Simulation summary

With GGA-PBE, we obtain for CdLi2SiO4 (C2/m) a cell volume (Z = 2) of 160.9 Å³.
Calculations on PdSbI (Pca21) with PBE+D3(BJ) yield a cell volume (12 atoms) of 301.6 Å³.
With MS-PBEl, we obtain for CrB-type YGe a cell volume (8 atoms) of 181.8 Å³.
Calculations on SnSiO4 (Pmn21) with GGA-PBEsol yield a cell volume of 119.5 Å³, a number of formula units Z of 2 and a volume per atom of 9.957 Å³.
With DFT-LDA, we obtain for titanium orthosilicate (P321) a cell volume (12 atoms) of 221.1 Å³ and a volume per atom of 18.42 Å³.
With SevenNet-0+D3(BJ) (machine-learned potential), we obtain for Ga2In2S3Se (R3m) a cell volume (hexagonal axes) of 597.4 Å³ and a number of formula units Z of 3.
With PET-OMat-S (machine-learned potential), we obtain for potassium aluminum molybdate (P-3m1) a cell volume of 199.8 Å³, a number of formula units Z of 1 and a volume per atom of 16.65 Å³.
Calculations on ZnCaNa2F6 (Fm-3m) with BEEF-vdW yield a cell volume (Z = 4) of 621.0 Å³.
Calculations on LiICl2 (P63/mmc) with rSCAN yield a cell volume of 217.1 Å³ and a number of formula units Z of 2.
With PET-OMat-S (machine-learned potential), we obtain for HgCdSeTe (P3m1) a cell volume of 267.7 Å³ and a number of formula units Z of 2.
With GGA-PBEsol, we obtain for Co4Hf8As3P (Cm) a cell volume of 525.3 Å³ and a number of atoms in the cell of 32.
Calculations on TaLaBa2O6 (C2/m) with GGA-PBEsol yield a cell volume (Z = 2) of 316.9 Å³.
Calculations on BiAgS (Pnma) with r²SCAN yield a cell volume (12 atoms) of 340.9 Å³.
With r²SCAN+rVV10, we obtain for Ba7B4Se13 (C2/c) a cell volume (Z = 4) of 2759 Å³.
With r²SCAN+rVV10, we obtain for NaLiAc2O2Te2 (P4/nmm) a cell volume (32 atoms) of 770.9 Å³.
Calculations on NbTaP2 (P4/mmm) with r²SCAN yield a cell volume of 64.56 Å³ and a number of formula units Z of 1.
Calculations on In2SbAs (P-4m2) with GGA-PBE yield a cell volume of 131.7 Å³ and a number of formula units Z of 1.
With GGA-PBEsol, we obtain for NbTaCN (P-3m1) a cell volume of 88.74 Å³, a number of atoms in the cell of 8 and a volume per atom of 11.09 Å³.
Calculations on LuCoPb (P63/mmc) with PET-OMat-S (machine-learned potential) yield a cell volume (Z = 2) of 121.5 Å³.
Calculations on β-Ag2CdI4 (I-42m) with vdW-DF3-opt2 yield a cell volume (Z = 2) of 509.2 Å³.
Calculations on Zn4PbTe5 (R3m) with r²SCAN+rVV10+SOC yield a cell volume (hexagonal axes) of 931.0 Å³ and a number of formula units Z of 3.
With r²SCAN+rVV10, we obtain for TiSnSSe3 (Pm) a cell volume (6 atoms) of 143.1 Å³.
Calculations on Ni3Co4Fe (Pm) with GGA-PBEsol yield a cell volume (Z = 1) of 83.63 Å³.
Calculations on Cr2Sr3O8 (R-3m) with HSEsol yield a cell volume (hexagonal axes) of 522.6 Å³, a number of formula units Z of 3 and a volume per atom of 13.40 Å³.
With r²SCAN, we obtain for perovskite cadmium metastannate a cell volume (Z = 4) of 242.4 Å³ and a volume per atom of 12.12 Å³.
With MACE-MPA-0 (machine-learned potential), we obtain for Pd2NiIr5Si8 (Cm) a cell volume (Z = 2) of 458.7 Å³.
Calculations on strontium zirconium selenide (Pnma) with r²SCAN yield a cell volume (Z = 4) of 524.8 Å³ and a volume per atom of 26.24 Å³.
With PET-OMAD-S (machine-learned potential), we obtain for BeLiSb (P63mc) a cell volume of 98.91 Å³ and a number of atoms in the cell of 6.
Calculations on Nb2Ti2SeS (Imma) with DFT-LDA yield a cell volume (24 atoms) of 399.3 Å³.
Calculations on B2SbN (P-4m2) with r²SCAN yield a cell volume of 48.09 Å³ and a number of formula units Z of 1.
Calculations on Ti13Mg5O30 (Pm) with r²SCAN yield a cell volume (48 atoms) of 546.7 Å³.
With HSE, we obtain for BiAgSrBa (F-43m) a cell volume (Z = 4) of 565.3 Å³ and a volume per atom of 35.33 Å³.